DFT results

compound & functional & remark & result \\
\hline
film of Sb (0001) on TiO2-terminated cubic perovskite-structured BaTiO3 (001) & r²SCAN+rVV10 & this method failed a lab check: a work of adhesion's change between two substrates & ideal work of separation 0.53 J/m2; W_adh (upper limit 2 × metal surface energy) 0.53 J/m2 \\
ZnSe2 (110) [Pa-3]/CuInSe2 (101) [I-42d] stack & r²SCAN+rVV10 & - & ideal work of separation 0.717 J/m2; minimum interfacial distance 2.34 Å; interface dipole 0.151 eV \\
AlInP2 (100) [P-4m2] [zincblende (110)]/CaMg2Bi2 (0001) [P-3m1] stack & r²SCAN+rVV10 & - & ideal work of separation 0.92 J/m2; minimum interfacial distance 2.46 Å; interface dipole 1.23 eV \\
PtSi (101) [Pnma]/Zr5Al3C (0001) [P6_3/mcm] stack & r²SCAN+rVV10 & - & ideal work of separation 3.52 J/m2; minimum interfacial distance 2.42 Å; CPD 0.84 eV \\
Nb3Si (100) [P4_2/n]/Sb2Te (0001) [P-3m1] stack & r²SCAN+rVV10 & - & ideal work of separation 2.11 J/m2; minimum interfacial distance 2.62 Å; CPD -0.712 eV \\
Mo2GaC (10-10) [P6_3/mmc]/Ca4P2O (001) [I4/mmm] stack & r²SCAN+rVV10 & this method failed a lab check: work of separation & ideal work of separation 1.02 J/m2 \\
I-42d ZnGeP2(100) on Fm-3m KBr(100), fit 2 & r²SCAN+rVV10 & - & ideal work of separation 0.171 J/m2; minimum interfacial distance 3.29 Å; interface dipole 0.376 eV \\
RuAl (110) [Pm-3m]/Si3N4 (10-10) [P31c] stack & r²SCAN+rVV10 & this method failed a lab check: work of separation & ideal work of separation 2.53 J/m2 \\
Ti3Al (0001) [P6_3/mmc]/In (101) [I4/mmm] stack & r²SCAN+rVV10 & - & ideal work of separation 2.45 J/m2; minimum interfacial distance 2.64 Å; CPD 0.40 eV \\
film of CuZn (110) on HfO2 (110) (polar orthorhombic hafnia type) & r²SCAN+rVV10 & this method failed a lab check: a work of adhesion's change between two substrates & ideal work of separation 1.33 J/m2; W_adh (upper limit 2 × metal surface energy) 1.33 J/m2; wetting angle θ 100 ° \\
Co2FeAl (110) [Fm-3m]/YScO3 (001) [Pnma] stack & r²SCAN+rVV10 & this method failed a lab check: work of separation & ideal work of separation 1.65 J/m2 \\
SrTiO3 (100) [Pm-3m]/SrWO4 (001) [I4_1/a] stack & r²SCAN+rVV10 & - & ideal work of separation 1.22 J/m2; minimum interfacial distance 2.19 Å; interface dipole 0.900 eV \\